Calculated properties

## vanadium boride V2B3 (Cmcm, No. 63), inner-shell 2p electrons of V atoms, reference: vanadium, in space group 229
r²SCAN results
core-level binding energy referenced to the Fermi level: 513.09 eV
XPS chemical shift: 0.99 eV
initial-state shift: 0.95 eV
BE shift due to core-hole screening: 0.03 eV

## fluorite HfO2
r²SCAN results
second-order elastic constant C11: 599 GPa
second-order elastic constant C12: 107 GPa
second-order elastic constant C44: 74.3 GPa

## Co1 Ge2 O7 Sr2 (P-42_1m, No. 113)
r2SCAN+U and HSE06 results
second-order elastic constant C11: 132 GPa
second-order elastic constant C12: 74.5 GPa
second-order elastic constant C13: 54.1 GPa
second-order elastic constant C33: 139 GPa
second-order elastic constant C44: 30.5 GPa
second-order elastic constant C66: 44.1 GPa

## a-Hf12.5Al25O62.5, Cu interstitial defect, mean over sites
HSE06 results
remark: this method missed its lab check; a learned potential made the glass; only 2 of 6 sites gave a value
vertical level position in the gap measured from EV, charge change 0 to +1: 2.88 eV
vertical CTL (0 → +1) depth from the CBM: 2.93 eV
vertical level position in the gap measured from EV, charge change 0 to -1: 5.61 eV
vertical CTL (0 → -1) depth from the CBM: 0.20 eV

## Li3Fe2O5 (P-1)
r2SCAN+U results
D_calc: 4.09 g/cc
energy above the convex hull of competing phases: 3 meV/atom

## Mg1 Na4 Se6 Si2 (C2, No. 5)
r²SCAN results
remark: without LO-TO splitting
maximum zone-center phonon frequency (no LO-TO splitting): 532 1/cm

## a-C45Si26H22N7 (mass density 2.226 g cm⁻³)
r2SCAN+rVV10 results
remark: a learned potential made the glass
harmonic cV at 100 K: 0.196 kJ/(kg K)
harmonic cV at 150 K: 0.369 kJ/(kg K)
harmonic cV at 200 K: 0.538 kJ/(kg K)
harmonic cV at 250 K: 0.692 kJ/(kg K)
harmonic cV at room temperature: 0.829 kJ/(kg K)
harmonic cV at 400 K: 1.05 kJ/(kg K)

## Ba3Cu2F12 (Pnnm)
r²SCAN results
m*_DOS (electrons): 21 m₀
effective density of states at the conduction band edge at room temperature: 2.4e+21 per cm³
energy distance to the next-lowest conduction band with the same spin orientation: 0.00 eV
valence-band density-of-states effective mass: 20 m₀
effective density of states in the valence band at room temperature: 2.3e+21 per cm³
separation of the two highest valence bands in the VBM spin channel: 0.00 eV